Calculated properties

In3Al4P7 (indium aluminum phosphide) (R3m); SOGGA11; unit-cell volume (hexagonal axes): 955.1 Å³; number of formula units Z: 3
MoC (molybdenum carbide) (P63/mmc); optB88-vdW; unit-cell volume (4 atoms): 48.94 Å³; volume per atom: 12.23 Å³
Sr2MoReO6 (strontium molybdenum rhenium oxide) (Fm-3m); GGA-PBEsol; unit-cell volume (Z = 4): 490.0 Å³; volume per atom: 12.25 Å³
TiAuB (titanium gold boride) (P-3m1); r2SCAN meta-GGA; unit-cell volume (6 atoms): 78.41 Å³; volume per atom: 13.07 Å³
MnPS3 (C2/m); rev-vdW-DF2; unit-cell volume (20 atoms): 398.6 Å³
MgMnCl4 (magnesium manganese chloride) (P2/m); r²SCAN+rVV10; unit-cell volume: 132.9 Å³; number of atoms in the cell: 6
rutile TiO2; r2SCAN meta-GGA; unit-cell volume (Z = 2): 62.70 Å³
CoNiSi4 (cobalt nickel silicide) (P4/mmm); GFN1-xTB (tight binding); unit-cell volume (Z = 1): 85.03 Å³; volume per atom: 14.17 Å³